Calculated properties

| Crystal | Space group | Method | Remark | Result | expt. |
|---|---|---|---|---|---|
| tetragonal In₃Rh | P4₂/mnm, #136 | r2SCAN | - | pressure coefficient of the highest-frequency mode 4.4 cm-1/GPa; mode Grüneisen parameter of the highest-frequency phonon 1.65; min. Grüneisen γ (modes ≥ 50 cm-1) 0.2; incompressibility 87 GPa | - |
| orthorhombic BaO₉Ti₄ | Pmmn, #59 | r2SCAN | - | pressure coefficient of the highest-frequency mode 6.0 cm-1/GPa; mode Grüneisen parameter of the highest-frequency phonon 1.04; min. Grüneisen γ (modes ≥ 50 cm-1) -0.6; incompressibility 152 GPa | - |
| orthorhombic Mo₃O₁₂Sc₂ | - | r2SCAN | - | pressure coefficient of the highest-frequency mode 4.9 cm-1/GPa; mode Grüneisen parameter of the highest-frequency phonon 0.15; incompressibility 30 GPa | - |
| tetragonal CaPPt₃ | P4/nmm, #129 | r2SCAN | - | pressure coefficient of the highest-frequency mode 4.8 cm-1/GPa; mode Grüneisen parameter of the highest-frequency phonon 1.57; min. Grüneisen γ (modes ≥ 50 cm-1) -1.6; incompressibility 151 GPa | - |
| tetragonal NiPt₃ | I4/mmm, #139 | r2SCAN | In frozen waves, with the same functional and other k-points, the mode nearest to the one at 110 cm⁻¹ lies at 100, so that frequency is doubtful | pressure coefficient of the highest-frequency mode 2.2 cm-1/GPa; mode Grüneisen parameter of the highest-frequency phonon 2.70; incompressibility 247 GPa | - |
| cubic Ca₂Rh | Fm-3m, #225 | r2SCAN | - | pressure coefficient of the highest-frequency mode 3.6 cm-1/GPa; mode Grüneisen parameter of the highest-frequency phonon 0.77; min. Grüneisen γ (modes ≥ 50 cm-1) 0.77; incompressibility 43 GPa | - |
| Cu3CrSe4 | P-43m | r2SCAN | - | pressure coefficient of the highest-frequency mode 1.2 cm-1/GPa; mode Grüneisen parameter of the highest-frequency phonon 0.14; min. Grüneisen γ (modes ≥ 50 cm-1) -0.6; incompressibility 37 GPa | - |
| orthorhombic CaO₄Sc₂ | Pnma, #62 | r2SCAN | - | pressure coefficient of the highest-frequency mode 4.5 cm-1/GPa; mode Grüneisen parameter of the highest-frequency phonon 1.02; min. Grüneisen γ (modes ≥ 50 cm-1) -0.1; incompressibility 156 GPa | - |
| orthorhombic HfO₅Y₂ | Pnma, #62 | r2SCAN | - | pressure coefficient of the highest-frequency mode 4.3 cm-1/GPa; mode Grüneisen parameter of the highest-frequency phonon 0.92; min. Grüneisen γ (modes ≥ 50 cm-1) -0.9; incompressibility 160 GPa | - |
| orthorhombic CoSi₂Y | Cmcm, #63 | r2SCAN | - | pressure coefficient of the highest-frequency mode 5.5 cm-1/GPa; mode Grüneisen parameter of the highest-frequency phonon 1.73; min. Grüneisen γ (modes ≥ 50 cm-1) 1.1; incompressibility 131 GPa | - |
| orthorhombic CaIn₂Ni | Cmcm, #63 | r2SCAN | - | pressure coefficient of the highest-frequency mode 6.2 cm-1/GPa; mode Grüneisen parameter of the highest-frequency phonon 2.03; min. Grüneisen γ (modes ≥ 50 cm-1) 0.9; incompressibility 62 GPa | - |
| orthorhombic CdSTe₄Zn₄ | Imm2, #44 | r2SCAN+rVV10 | - | pressure coefficient of the highest-frequency mode 8.9 cm-1/GPa; mode Grüneisen parameter of the highest-frequency phonon 1.58; min. Grüneisen γ (modes ≥ 50 cm-1) -1.4; incompressibility 54 GPa | - |
| nevskite (BiSe) | - | r2SCAN+rVV10 | - | pressure coefficient of the highest-frequency mode 2.2 cm-1/GPa; mode Grüneisen parameter of the highest-frequency phonon 0.41; min. Grüneisen γ (modes ≥ 50 cm-1) 0.1; incompressibility 32 GPa | - |
| hexagonal Fe₂Mn₃Si₃ | P6₃/mcm, #193 | r2SCAN | - | pressure coefficient of the highest-frequency mode 4.8 cm-1/GPa; mode Grüneisen parameter of the highest-frequency phonon 1.80; min. Grüneisen γ (modes ≥ 50 cm-1) 1.2; incompressibility 160 GPa | - |
| B2 OSr | - | r2SCAN | - | pressure coefficient of the highest-frequency mode 9.5 cm-1/GPa; mode Grüneisen parameter of the highest-frequency phonon 7.60; min. Grüneisen γ (modes ≥ 50 cm-1) 7.6; incompressibility 102 GPa | OSr (Fm-3m): bulk modulus 88 GPa (ultrasonics) |
| monoclinic CLa₂O₅ | C2/c, #15 | r2SCAN | - | pressure coefficient of the highest-frequency mode 5.5 cm-1/GPa; mode Grüneisen parameter of the highest-frequency phonon 0.40; min. Grüneisen γ (modes ≥ 50 cm-1) -4.5; incompressibility 115 GPa | - |